Calculations on AgHg2InBr4 (P1) with r2SCAN+rVV10 yield a valence band DOS mass of 0.98 m0, a Nv at 300 K of 2.4e+19 cm^-3 and an energy separation between the two highest valence bands of 1.55 eV.
With r2SCAN+rVV10, we obtain for orthorhombic DyYS₂Br₂ (Pmm2, orthorhombic) a valence band DOS mass of 1.3 m0, a Nv at 300 K of 3.6e+19 cm^-3 and an energy separation between the two highest valence bands of 0.03 eV.
With r2SCAN+rVV10, we obtain for monoclinic Nb₃I₇Br (Cm, monoclinic) a valence band DOS mass of 3.9 m0, a Nv at 300 K of 1.9e+20 cm^-3 and a ΔE to next VB (same spin) of 0.65 eV.
Calculations on MgCd2Br6 (C2/m) with r2SCAN+rVV10 yield a valence band DOS mass of 4.9 m0, a Nv at 300 K of 2.7e+20 cm^-3 and an energy separation between the two highest valence bands of 0.00 eV.
With r2SCAN+rVV10, we obtain for monoclinic BaZrBr₆ (C2/m, monoclinic) a valence band DOS mass of 3.1 m0, a Nv at 300 K of 1.3e+20 cm^-3 and an energy separation between the two highest valence bands of 0.06 eV.
Calculations on triclinic AgCdCl₆ (P-1, triclinic) with r2SCAN+rVV10 yield a valence band DOS mass of 6.8 m0, a Nv at 300 K of 4.4e+20 cm^-3 and a ΔE to next VB (same spin) of 0.09 eV.
With r2SCAN+rVV10, we obtain for monoclinic KVOBr₄ (C2, monoclinic) a valence band DOS mass of 9.3 m0, a Nv at 300 K of 7.2e+20 cm^-3 and an energy separation between the two highest valence bands of 0.11 eV.
Calculations on monoclinic C₁₄H₁₀Cl₄Fe₂N₈ (P2₁/c, monoclinic) with r2SCAN+rVV10 yield a valence band DOS mass of 9.7 m0, a Nv at 300 K of 7.6e+20 cm^-3 and a ΔE to next VB (same spin) of 0.00 eV.
Calculations on monoclinic As₂Se₃ (P2₁/c, monoclinic) with r2SCAN+rVV10 yield a valence band DOS mass of 1.9 m0, a Nv at 300 K of 6.6e+19 cm^-3 and an energy separation between the two highest valence bands of 0.16 eV.